First-principles data

rock-salt PbPo, p-type transport by HSE06 with spin–orbit coupling => Seebeck coefficient at 600 K (doping 1e+18 per cm³) 56 μV/K, Seebeck coefficient at 600 K (doping 1e+19 per cm³) 67 μV/K, Seebeck coefficient at 600 K (doping 1e+20 per cm³) 122 μV/K, Seebeck coefficient at 600 K (doping 1e+21 per cm³) 60 μV/K
In2Te5(I) (space group Cc), holes by r2SCAN with spin–orbit coupling (remark: The undoped crystal's own electrons and holes change the coefficient by 10 μV/K or more up to 10¹⁸ per cm³ at 900 K, and the second set's often at heavier doping and lower temperature too. Those values hang on the gap, and on giving electrons and holes the same relaxation time. r2SCAN usually makes a gap too narrow. HSE06 gives these bands a gap of 1.22 eV) => Seebeck coefficient at 600 K (doping 1e+18 per cm³) 661 μV/K, Seebeck coefficient at 600 K (doping 1e+19 per cm³) 463 μV/K, Seebeck coefficient at 600 K (doping 1e+20 per cm³) 267 μV/K, Seebeck coefficient at 600 K (doping 1e+21 per cm³) 87 μV/K
Ta2NiSe7 (space group C2/m), p-type transport by HSE06 with spin–orbit coupling => Seebeck coefficient at 600 K (doping 1e+18 per cm³) -3 μV/K, Seebeck coefficient at 600 K (doping 1e+19 per cm³) -2 μV/K, Seebeck coefficient at 600 K (doping 1e+20 per cm³) 5 μV/K, Seebeck coefficient at 600 K (doping 1e+21 per cm³) 46 μV/K
PtSnSe4 (space group C2/m), holes by r2SCAN with spin–orbit coupling (remark: The undoped crystal's own electrons and holes change the coefficient by 10 μV/K or more up to 10¹⁹ per cm³ at 900 K, and the second set's often at heavier doping and lower temperature too. Those values hang on the gap, and on giving electrons and holes the same relaxation time. r2SCAN usually makes a gap too narrow. HSE06 gives these bands a gap of 0.99 eV) => Seebeck coefficient at 600 K (doping 1e+18 per cm³) 504 μV/K, Seebeck coefficient at 600 K (doping 1e+19 per cm³) 315 μV/K, Seebeck coefficient at 600 K (doping 1e+20 per cm³) 144 μV/K, Seebeck coefficient at 600 K (doping 1e+21 per cm³) 58 μV/K
TiRhAs (space group F-43m), p-type transport by HSE06 with spin–orbit coupling => Seebeck coefficient at 600 K (doping 1e+18 per cm³) 674 μV/K, Seebeck coefficient at 600 K (doping 1e+19 per cm³) 477 μV/K, Seebeck coefficient at 600 K (doping 1e+20 per cm³) 285 μV/K, Seebeck coefficient at 600 K (doping 1e+21 per cm³) 123 μV/K
ZrSnO4 (space group C2/c), p-type transport by r2SCAN with spin–orbit coupling => Seebeck coefficient at 600 K (doping 1e+18 per cm³) 800 μV/K, Seebeck coefficient at 600 K (doping 1e+19 per cm³) 602 μV/K, Seebeck coefficient at 600 K (doping 1e+20 per cm³) 406 μV/K, Seebeck coefficient at 600 K (doping 1e+21 per cm³) 229 μV/K
MgAu2F8 (space group P21/c), holes by HSE06 with spin–orbit coupling (remark: The holes are so heavy that they may hop rather than move in bands, which the calculation assumes) => Seebeck coefficient at 600 K (doping 1e+18 per cm³) 842 μV/K, Seebeck coefficient at 600 K (doping 1e+19 per cm³) 644 μV/K, Seebeck coefficient at 600 K (doping 1e+20 per cm³) 445 μV/K, Seebeck coefficient at 600 K (doping 1e+21 per cm³) 246 μV/K
LiBa2Si3 (space group Fddd), p-type transport by r2SCAN with spin–orbit coupling (remark: The undoped crystal's own electrons and holes change the coefficient by 10 μV/K or more up to 10¹⁹ per cm³ at 300 K, up to 10²⁰ at 600 K and up to 10²¹ at 900 K, and the second set's often at heavier doping and lower temperature too. Those values, of which some even have their sign reversed, hang on the gap, and on giving electrons and holes the same relaxation time. r2SCAN usually makes a gap too narrow. HSE06 gives these bands a gap of 0.34 eV) => Seebeck coefficient at 600 K (doping 1e+18 per cm³) -104 μV/K, Seebeck coefficient at 600 K (doping 1e+19 per cm³) -61 μV/K, Seebeck coefficient at 600 K (doping 1e+20 per cm³) 188 μV/K, Seebeck coefficient at 600 K (doping 1e+21 per cm³) 90 μV/K
apatite-type Ba2La3Si3O12F, p-type transport by r2SCAN with spin–orbit coupling (remark: The holes are so heavy that they may hop rather than move in bands, which the calculation assumes) => Seebeck coefficient at 600 K (doping 1e+18 per cm³) 754 μV/K, Seebeck coefficient at 600 K (doping 1e+19 per cm³) 556 μV/K, Seebeck coefficient at 600 K (doping 1e+20 per cm³) 359 μV/K, Seebeck coefficient at 600 K (doping 1e+21 per cm³) 174 μV/K
Ba2ZnZrS5 (space group Cmc2_1), p-type transport by HSE06 with spin–orbit coupling => Seebeck coefficient at 600 K (doping 1e+18 per cm³) 672 μV/K, Seebeck coefficient at 600 K (doping 1e+19 per cm³) 474 μV/K, Seebeck coefficient at 600 K (doping 1e+20 per cm³) 280 μV/K, Seebeck coefficient at 600 K (doping 1e+21 per cm³) 114 μV/K
K2S5 (space group P2_12_12_1), electrons in the conduction band by r2SCAN with spin–orbit coupling => Seebeck coefficient at 600 K (doping 1e+18 per cm³) -681 μV/K, Seebeck coefficient at 600 K (doping 1e+19 per cm³) -483 μV/K, Seebeck coefficient at 600 K (doping 1e+20 per cm³) -287 μV/K, Seebeck coefficient at 600 K (doping 1e+21 per cm³) -103 μV/K
Ba3Sc2WO9 (space group P-3m1), p-type transport by HSE06 with spin–orbit coupling => Seebeck coefficient at 600 K (doping 1e+18 per cm³) 801 μV/K, Seebeck coefficient at 600 K (doping 1e+19 per cm³) 603 μV/K, Seebeck coefficient at 600 K (doping 1e+20 per cm³) 406 μV/K, Seebeck coefficient at 600 K (doping 1e+21 per cm³) 217 μV/K
Cu2HgGeTe3S (space group Cm), electrons in the conduction band by HSE06 with spin–orbit coupling => Seebeck coefficient at 600 K (doping 1e+18 per cm³) -242 μV/K, Seebeck coefficient at 600 K (doping 1e+19 per cm³) -193 μV/K, Seebeck coefficient at 600 K (doping 1e+20 per cm³) -81 μV/K
C12H10Br4Hg2N4 (space group P-1), electrons in the conduction band by HSE06 with spin–orbit coupling => Seebeck coefficient at 600 K (doping 1e+18 per cm³) -721 μV/K, Seebeck coefficient at 600 K (doping 1e+19 per cm³) -522 μV/K, Seebeck coefficient at 600 K (doping 1e+20 per cm³) -323 μV/K, Seebeck coefficient at 600 K (doping 1e+21 per cm³) -116 μV/K
melilite-type Ca2ZnGe2O7, p-type transport by r2SCAN with spin–orbit coupling => Seebeck coefficient at 600 K (doping 1e+18 per cm³) 790 μV/K, Seebeck coefficient at 600 K (doping 1e+19 per cm³) 592 μV/K, Seebeck coefficient at 600 K (doping 1e+20 per cm³) 394 μV/K, Seebeck coefficient at 600 K (doping 1e+21 per cm³) 195 μV/K
Ca5(BO3)3F (space group Cm), electrons in the conduction band by r2SCAN with spin–orbit coupling => Seebeck coefficient at 600 K (doping 1e+18 per cm³) -520 μV/K, Seebeck coefficient at 600 K (doping 1e+19 per cm³) -324 μV/K, Seebeck coefficient at 600 K (doping 1e+20 per cm³) -144 μV/K, Seebeck coefficient at 600 K (doping 1e+21 per cm³) -32 μV/K
B2 TiOs, p-type transport by HSE06 with spin–orbit coupling => Seebeck coefficient at 600 K (doping 1e+18 per cm³) -1 μV/K, Seebeck coefficient at 600 K (doping 1e+19 per cm³) -1 μV/K, Seebeck coefficient at 600 K (doping 1e+20 per cm³) -1 μV/K, Seebeck coefficient at 600 K (doping 1e+21 per cm³) 5 μV/K
Hg2GeSe4 (space group I-4), electrons in the conduction band by HSE06 with spin–orbit coupling => Seebeck coefficient at 600 K (doping 1e+18 per cm³) -312 μV/K, Seebeck coefficient at 600 K (doping 1e+19 per cm³) -138 μV/K, Seebeck coefficient at 600 K (doping 1e+20 per cm³) -45 μV/K
fluor-topaz (Al2SiO4F2), electrons in the conduction band by r2SCAN with spin–orbit coupling => Seebeck coefficient at 600 K (doping 1e+18 per cm³) -482 μV/K, Seebeck coefficient at 600 K (doping 1e+19 per cm³) -287 μV/K, Seebeck coefficient at 600 K (doping 1e+20 per cm³) -116 μV/K
Cs2ZrSe3 (space group Cmcm), p-type transport by r2SCAN with spin–orbit coupling => Seebeck coefficient at 600 K (doping 1e+18 per cm³) 654 μV/K, Seebeck coefficient at 600 K (doping 1e+19 per cm³) 456 μV/K, Seebeck coefficient at 600 K (doping 1e+20 per cm³) 260 μV/K, Seebeck coefficient at 600 K (doping 1e+21 per cm³) 86 μV/K
NdAlO3 (space group R-3c), electrons in the conduction band by HSE => Seebeck coefficient at 600 K (doping 1e+18 per cm³) -620 μV/K, Seebeck coefficient at 600 K (doping 1e+19 per cm³) -422 μV/K, Seebeck coefficient at 600 K (doping 1e+20 per cm³) -228 μV/K, Seebeck coefficient at 600 K (doping 1e+21 per cm³) -71 μV/K
Ge-III, electrons in the conduction band by r2SCAN with spin–orbit coupling (remark: The undoped crystal's own electrons and holes change the coefficient by 10 μV/K or more up to 10¹⁸ per cm³ at 900 K, and the second set's often at heavier doping and lower temperature too. Those values hang on the gap, and on giving electrons and holes the same relaxation time. r2SCAN usually makes a gap too narrow. HSE06 gives these bands a gap of 0.93 eV) => Seebeck coefficient at 600 K (doping 1e+18 per cm³) -446 μV/K, Seebeck coefficient at 600 K (doping 1e+19 per cm³) -261 μV/K, Seebeck coefficient at 600 K (doping 1e+20 per cm³) -144 μV/K, Seebeck coefficient at 600 K (doping 1e+21 per cm³) -99 μV/K
Ba2InGaO5 (space group Imma), electrons by r2SCAN with spin–orbit coupling => Seebeck coefficient at 600 K (doping 1e+18 per cm³) -423 μV/K, Seebeck coefficient at 600 K (doping 1e+19 per cm³) -231 μV/K, Seebeck coefficient at 600 K (doping 1e+20 per cm³) -80 μV/K
BaSrMgP2 (space group Cmc2_1), electrons in the conduction band by HSE06 with spin–orbit coupling => Seebeck coefficient at 600 K (doping 1e+18 per cm³) -541 μV/K, Seebeck coefficient at 600 K (doping 1e+19 per cm³) -346 μV/K, Seebeck coefficient at 600 K (doping 1e+20 per cm³) -180 μV/K, Seebeck coefficient at 600 K (doping 1e+21 per cm³) -81 μV/K